Calculated properties

With PBEsol, we obtain for rutile-type NiF2 (remark: doubtful) a cell volume of 63.91 Å³ and a number of formula units Z of 2. Calculations on Nb2FeIn in P4/mmm with r2SCAN yield a unit cell volume (4 atoms) of 68.36 Å³. Calculations on KAgF4 in I4/mcm with r2SCAN yield a unit cell volume of 394.6 Å³ and a number of formula units Z of 4. With PBEsol, we obtain for SrPb2F6 in P-3m1 (remark: doubtful) a conventional cell volume of 150.4 Å³ and a number of atoms in the cell of 9.